Computed values

Ca3AsCl3 in Pm-3m / HSE06 with spin-orbit coupling where it matters, at 300 K / hole density-of-states effective mass (HSE06) 0.81 m_e
Ag2MgTe2 in P42/nmc / HSE06 with spin-orbit coupling where it matters, at 300 K / hole density-of-states effective mass (HSE06) 0.35 m_e / n-type DOS effective mass m_d* at the HSE06 level 0.13 m_e